Formula; Space group; Method; Result
CaRh4P3; P4/mmm; DFT-r2SCAN; "conventional cell volume 119.7 Å³; number of formula units Z 1"
Hf3GaO; #63; DFT-HSE06; conventional cell volume (Z = 4) 326.7 Å³
Nb3MoSi2; #42; DFT-r2SCAN; "conventional cell volume (24 atoms) 379.0 Å³; volume per atom 15.79 Å³"
YIn31Se32S16; #8; HSEsol; conventional cell volume (Z = 2) 5304 Å³
LiAm(CO3)2; #15; DFT-r2SCAN; conventional cell volume (40 atoms) 434.4 Å³
C14H16Ag2F6N6O8S2; #12; r²SCAN+rVV10; "conventional cell volume 1162 Å³; number of atoms in the cell 108"
Cs3Rb2CuBiSb; #160; DFT-HSE06; "conventional cell volume (hexagonal axes) 1058 Å³; number of atoms in the cell 24"
NdAu2In; #225; r²SCAN+rVV10; "conventional cell volume 350.7 Å³; number of formula units Z 4"
Li4GeS4; #62; r²SCANh; "conventional cell volume (Z = 4) 669.2 Å³; volume per atom 18.59 Å³"
MnAuZn2; #119; DFT-r2SCAN; conventional cell volume (8 atoms) 120.3 Å³
TiCrC2; #166; DFT-r2SCAN; "conventional cell volume (hexagonal axes) 113.2 Å³; number of formula units Z 3"
HfTaV2Si4; #47; DFT-PBEsol; "conventional cell volume 116.0 Å³; number of formula units Z 1"
CdAlGeN3; #9; DFT-r2SCAN; "conventional cell volume 290.9 Å³; number of atoms in the cell 24; volume per atom 12.12 Å³"
CsVO3; Pbcm; revPBE+D3; "conventional cell volume 401.8 Å³; number of formula units Z 4; volume per atom 20.09 Å³"
MgHg2ZnTe4; P-4m2; DFT (LDA); "conventional cell volume 250.8 Å³; number of formula units Z 1"
Ag2FeSnS4; Fmm2; HSEsol; conventional cell volume (32 atoms) 716.6 Å³
BaSrZr2O6; #38; DFT (LDA); conventional cell volume (20 atoms) 281.2 Å³
LiSmPd2P2; P-3m1; PET-OMat-S (machine-learned potential); conventional cell volume (Z = 1) 98.99 Å³
Ga4N3P; #156; DFT-PBEsol; "conventional cell volume 106.2 Å³; number of formula units Z 1; volume per atom 13.27 Å³"
Li2HfPd2; #139; DFT-r2SCAN; conventional cell volume (10 atoms) 162.0 Å³
cubic Ag2O; #224; vdW-DF-C09; "conventional cell volume 106.2 Å³; number of formula units Z 2"
Al4SiO7; Pmn21; DFT-r2SCAN; "conventional cell volume 314.6 Å³; number of formula units Z 2"
Mn2BiP2; #194; rev-vdW-DF2; conventional cell volume (Z = 2) 169.3 Å³
YOAt; #129; r²SCAN+rVV10; conventional cell volume (6 atoms) 148.9 Å³